We ran r²SCAN, harmonic on trigonal CdInPS (P3m1) and found that its edge wavenumber ratio ν_high/ν_low for the first gap in the r2SCAN lattice vibration spectrum (1 in the absence of a gap) is 1.29, its zero-point energy EZP from r2SCAN phonons is 34.9 meV per atom and its vibrational contribution to the entropy at 298 K using the r²SCAN functional is 136.4 J/(mol K).